| Crystal | Space group | System | Method | Remark | Result |
|---|---|---|---|---|---|
| Se-Te-Ge-P glass (35 at.% Te, 15 at.% Ge and 15 at.% P, balance Se) | - | - | r2SCAN+rVV10 | a learned potential made the glass | S_vib at T = 300 K 5.08 k_B per atom; E_ZPE 27.3 meV per atom |
| AlCo₇ | Fm3̄m | +2.25% (001) biaxial strain, out-of-plane dimension fixed | PBEsol+DMFT | - | Sommerfeld coefficient γ 80.80 mJ/(mol K²) |